DFT results

RuCuGe2 in Pmn2_1
functional: r2SCAN meta-GGA
ΔHf: -0.1 eV per atom

LiBiF6 in R-3
functional: r2SCAN meta-GGA
ΔHf: -2.4 eV per atom

Y6Co2Bi in Immm
functional: r2SCAN meta-GGA
ΔHf: -0.3 eV per atom

PdCuAl in Cmcm
functional: r2SCAN meta-GGA
ΔHf: -0.6 eV per atom

MgFeAg2 in P4/nmm
functional: r2SCAN meta-GGA
ΔHf: 0.0 eV per atom

K2NaTlI4 in P2/m
functional: PET-OMat-S (machine-learned potential)
ΔHf: -1.3 eV per atom

Zn2GeS4 in I-42m
functional: HSEsol
ΔHf: -0.7 eV per atom

BaHfAs2O8 in P-3
functional: SCAN
remark: doubtful: it includes the strain energy of another functional's geometry
ΔHf: -2.5 eV per atom

Sr2Ru4CuSb3 in P-4m2
functional: SevenNet-l3i5 (machine-learned potential)
ΔHf: -0.3 eV per atom

ScInSe2 in R-3m
functional: DFT (PBEsol)
ΔHf: -1.2 eV per atom

Ca2CuGe3 in Pmm2
functional: r2SCAN meta-GGA
ΔHf: -0.6 eV per atom

Ag2InAlO4 in C2/m
functional: r2SCAN meta-GGA
ΔHf: -1.7 eV per atom

CsAgSiC in Ama2
functional: AM05
remark: doubtful: it relaxed to a cell whose proportions differ from the given one's by over 8%
ΔHf: 0.7 eV per atom

Pd3Se8 in R-3
functional: r2SCAN meta-GGA
ΔHf: -0.2 eV per atom

AgHg2InTe4 in I-42m
functional: LAK
remark: doubtful: it includes the strain energy of another functional's geometry
ΔHf: -0.2 eV per atom

Mn4Co3Ni in P4/mmm
functional: HSE06 hybrid DFT
remark: doubtful: it includes the strain energy of another functional's geometry
ΔHf: 0.0 eV per atom

Hg2ZnCd3Se6 in P1
functional: r2SCAN meta-GGA
ΔHf: -0.6 eV per atom

LaAg2SnSi in I4mm
functional: r2SCAN meta-GGA
ΔHf: -0.5 eV per atom

AlMoO4 in Cmmm
functional: r2SCAN+U
ΔHf: -2.6 eV per atom

Sc4AuC2Bi in P-6m2
functional: r2SCAN meta-GGA
ΔHf: -0.7 eV per atom

K4TlBr5 in I4/m
functional: r2SCAN+rVV10
ΔHf: -1.8 eV per atom

Sc3Ni2Zn in P4/mmm
functional: TM
ΔHf: -0.4 eV per atom

Li2MgCdAs2 in P-4m2
functional: r2SCAN meta-GGA
ΔHf: -0.7 eV per atom

CsW4O12 in Im-3m
functional: r2SCAN meta-GGA
ΔHf: -2.2 eV per atom

Co6Zn3SnPb2 in Immm
functional: MACE-MPA-0 (machine-learned potential)
ΔHf: 0.2 eV per atom

Ru3Ge4 in R-3m
functional: DFT (PBEsol)
ΔHf: 0.0 eV per atom

Ce2Tc3Cu in C2/m
functional: r2SCAN meta-GGA
ΔHf: -0.1 eV per atom

Ca3Ag4Sn2 in C2/m
functional: r2SCAN meta-GGA
ΔHf: -0.4 eV per atom

Li9Al13Cr6O30 in P2/m
functional: r2SCAN+U
ΔHf: -2.8 eV per atom

ordered Cs0.5Li0.5S in Imm2
functional: HSE06 hybrid DFT
ΔHf: -0.9 eV per atom

IrClF4 in P21
functional: r2SCAN+rVV10
ΔHf: -1.4 eV per atom

Nb2AuC in R-3m
functional: HSE06 hybrid DFT
ΔHf: -0.5 eV per atom